Compound, Space group, Functional, Result
Co2 Cu1 Y2, "C2/c, No. 15", r²SCAN, "resistivity × MFP, worst axis 37.0 ×10⁻¹⁶ Ω m²"
C1 In1 Sc1 Ti2, "P4/mmm, No. 123", r²SCAN, "resistivity × MFP, worst axis 32.9 ×10⁻¹⁶ Ω m²"
Co4 Cr1 Mn3, "I4/mmm, No. 139", r²SCAN, "resistivity × MFP, worst axis 32.1 ×10⁻¹⁶ Ω m²; transport spin polarisation 49 %"
Ru3 Ta4 W1, "I4/mmm, No. 139", r²SCAN, "resistivity × MFP, worst axis 21.0 ×10⁻¹⁶ Ω m²"
Mg2 Rh3 Ti1, "Cmmm, No. 65", r²SCAN, "resistivity × MFP, worst axis 16.0 ×10⁻¹⁶ Ω m²"
CaMn6As4, P-6m2, r²SCAN, "resistivity × MFP, worst axis 359 ×10⁻¹⁶ Ω m²; transport spin polarisation 100 %"
In3 Mg5, "Fmmm, No. 69", r²SCAN, "resistivity × MFP, worst axis 12.6 ×10⁻¹⁶ Ω m²"
Ga1 Sc1 Zn1, "P6_3mc, No. 186", r²SCAN, "resistivity × MFP, worst axis 92.0 ×10⁻¹⁶ Ω m²"
C2 Ni1 Sc4, "Cmcm, No. 63", r²SCAN, "resistivity × MFP, worst axis 37.3 ×10⁻¹⁶ Ω m²; transport spin polarisation -8 %"
Al1 Ba1 Rh1, "Pnma, No. 62", r²SCAN, "resistivity × MFP, worst axis 23.3 ×10⁻¹⁶ Ω m²"
SrNi2In5, Immm, r²SCAN, "resistivity × MFP, worst axis 25.1 ×10⁻¹⁶ Ω m²"
Ga1 Sc6 Sn2, "P-62m, No. 189", r²SCAN, "resistivity × MFP, worst axis 76.1 ×10⁻¹⁶ Ω m²; transport spin polarisation 64 %"
As1 Cr6 Ga1, "R-3, No. 148", r²SCAN, "resistivity × MFP, worst axis 186 ×10⁻¹⁶ Ω m²"
Mn1 Ni4 Zn5, "P4/mmm, No. 123", r²SCAN, "resistivity × MFP, worst axis 13.7 ×10⁻¹⁶ Ω m²"
Al1 Fe1 Mn2, "P4mm, No. 99", r²SCAN, "resistivity × MFP, worst axis 19.1 ×10⁻¹⁶ Ω m²; transport spin polarisation 44 %"
La2Ir3Ga5, Ibam, r²SCAN, "resistivity × MFP, worst axis 40.0 ×10⁻¹⁶ Ω m²"